DFT results

Compound	Space group	Method	Result
Na5PuO6	No. 12	HSE06 hybrid DFT	theoretical minimum direct band gap 3.47 eV
chalcopyrite ZnSiSb2	-	HSE06+D3	theoretical minimum direct band gap 1.40 eV; D_calc 5.32 g/cm³; E_hull (compound itself excluded from the hull) 59 meV atom⁻¹
Al2HfSe5	No. 12	r2SCAN+rVV10	theoretical minimum direct band gap 0.16 eV
Ac3Ga5SnO14	No. 150	HSE06 hybrid DFT	theoretical minimum direct band gap 4.97 eV; theoretical SOC-corrected band gap 4.80 eV; theoretical Eg^dir (with SOC) 4.90 eV
B2SeS2	No. 109	HSE06 hybrid DFT	theoretical minimum direct band gap 3.00 eV; theoretical SOC-corrected band gap 2.95 eV
TlCdZrF7	No. 63	HSE06 hybrid DFT	theoretical minimum direct band gap 6.40 eV; theoretical SOC-corrected band gap 6.19 eV; theoretical Eg^dir (with SOC) 6.19 eV
LaAgMo2O8	No. 82	HSE06 hybrid DFT	theoretical minimum direct band gap 4.07 eV; theoretical SOC-corrected band gap 3.87 eV; theoretical Eg^dir (with SOC) 3.91 eV
Rb3Ac2USe6	C2/m	HSE06 hybrid DFT	theoretical minimum direct band gap 1.47 eV
SrP8N14	No. 63	HSE06 hybrid DFT	theoretical minimum direct band gap 5.58 eV; theoretical SOC-corrected band gap 5.58 eV
Pb2TeS	No. 166	HSE06 hybrid DFT	theoretical minimum direct band gap 0.99 eV; theoretical SOC-corrected band gap 0.26 eV; theoretical Eg^dir (with SOC) 0.28 eV
K4Fe4(PO4)5	No. 9	HSE06 hybrid DFT	theoretical minimum direct band gap 1.20 eV
C28H22Ag2Cl2O8	No. 2	r2SCAN+rVV10	theoretical minimum direct band gap 2.04 eV
Li2BaSe2	No. 139	HSE06 hybrid DFT	theoretical minimum direct band gap 2.59 eV; theoretical SOC-corrected band gap 2.53 eV
LaMn3Ga4O12	Im-3	HSE06 hybrid DFT	theoretical minimum direct band gap 4.40 eV
Sc2ZrO5	No. 63	HSE06 hybrid DFT	theoretical minimum direct band gap 6.32 eV; theoretical SOC-corrected band gap 6.21 eV
CaMg2Bi2	No. 164	OFR2	theoretical minimum direct band gap 0.94 eV